Computed values

Crystal	Symmetry	System	Method	Result
PuB2	P6/mmm	-	r2SCAN	avg. Bader vol. (Pu) 17.2 Å³; avg. Bader vol. (B) 9.1 Å³
tetragonal MoSc2O6	P42/mnm	(101) facet, ScO-terminated, with O beneath, from the bulk band edges	HSE06	surface electron affinity (EA) 4.71 eV
hexagonal CuMgP	P-62m	-	r2SCAN	elastic constant C11 189 GPa; elastic constant C12 62.9 GPa; elastic constant C13 52.8 GPa; elastic constant C33 203 GPa; elastic constant C44 39.4 GPa
o-HfO2	Pca21	zirconium–oxygen defect pair (Zr_Hf–O_i)	HSE06	(0/2-) thermodynamic transition level above the valence band edge 2.36 eV; (0/2-) thermodynamic transition level below the conduction band edge 3.72 eV
Sc(TeO3)F	Pnna	O vacancy, site 8e at 0.06 0.55 0.59	r2SCAN with HSE06 band edges	zero-phonon line energy E_ZPL for capture of a hole by the defect with charge +1 2.34 eV; Franck-Condon shift dFC for capture of a hole by a center of charge +1 1.79 eV; average phonon energy ⟨ħω⟩ for hole trapping at a defect of charge +1 39 meV; lower bound on the electron–phonon coupling strength (Huang–Rhys S) for hole capture at defect charge +1 46.5; classical activation barrier to radiationless hole capture at a centre of charge +1 0.04 eV
scheelite-type WBaO4	I41/a	hole transport	HSE06+SOC	absolute Seebeck coefficient S(T = 300 K) at doping level N = 1e+18 cm⁻³ 732 uV/K; absolute Seebeck coefficient S(T = 300 K) at doping level N = 1e+19 cm⁻³ 534 uV/K; absolute Seebeck coefficient S(T = 300 K) at doping level N = 1e+20 cm⁻³ 342 uV/K; absolute Seebeck coefficient S(T = 300 K) at doping level N = 1e+21 cm⁻³ 173 uV/K
trigonal SnBaTeO6	P312	at T = 300 K	r2SCAN	median vg (heat carriers, highest-κ direction) 2.0 km s⁻¹; median phonon lifetime (heat-carrying modes, κ_max direction) 13 ps
monoclinic Ca3BaGe4O12	Pm	under biaxial strain of -3.6% in the (100) plane	PBEsol	distance from calcium to the furthest atom in its first coordination sphere 2.615 Å; ε⊥ (normal to the (100) plane) 2.276 %
KAgNpS3	Cmcm	at 300 K	r2SCAN	κ_lat (a axis) 2.7 W/m·K; lattice thermal conductivity κl in the b direction 0.56 W/m·K; c-axis phonon thermal conductivity kph 2.3 W/m·K
antiperovskite CuCo3N	-	(111) facet	r2SCAN	workfunction 5.29 eV
I41/amd YSi2(001) on a Pm-3m CuAu3(100) substrate, coincidence cell 2	-	-	r2SCAN+rVV10	work of separation 3.03 J/m^2; shortest interfacial contact distance 2.34 Å; CPD -0.392 eV
triclinic CuP10	P-1	nitrogen-for-phosphorus substitution (NP), 2i, frac. coords. 0.25 0.91 0.55, growth conditions minimizing the defect's E_form	r2SCAN+rVV10 with HSE06 band edges	defect formation energy with EF halfway between the VBM and CBM 1.28 eV
ScHf2NbC4	P2/m	-	r2SCAN	interband contribution to ε2 at 0.5 eV 34; interband contribution to ε2 at 0.75 eV 29; interband contribution to ε2 at 1 eV 23; interband contribution to ε2 at 1.25 eV 21; interband contribution to ε2 at 1.5 eV 19; interband contribution to ε2 at 2 eV 16
C12H14CdI2N2	C2/c	-	r2SCAN+rVV10	avg. Bader vol. (N) 12.9 Å³; avg. Bader vol. (H) 6.1 Å³; avg. Bader vol. (Cd) 19.6 Å³; avg. Bader vol. (C) 11.0 Å³; avg. Bader vol. (I) 52.2 Å³
rhombohedral SnPb2Mg2S5	R3m	uniaxial strain ∥ [0001]: +2.4%	vdW-DF-C09	average volume per atom 22.7 Å³ per atom
P42/nmc HfO2(101) on P-3m1 SrZn2P2(0001)	-	-	r2SCAN+rVV10 with HSE06 band edges	valence band offset of HfO2 with respect to SrZn2P2 -3.90 eV; conduction band offset of HfO2 with respect to SrZn2P2 0.96 eV